r2SCAN0 gives Td-tungsten telluride a spin moment of W of 0.00 μB.